[r2SCAN] hexagonal CaBi [P6_3/mmc]: plasma frequency = 4.7 eV, rms Fermi velocity = 1.07 ×10⁶ m/s, D(EF) including both spins = 0.26 per eV per atom, electron–phonon coupling constant λ = 0.40, transport electron-phonon coupling constant = 0.83, phonon energy at which the cumulative transport electron-phonon coupling reaches half its total = 6.2 meV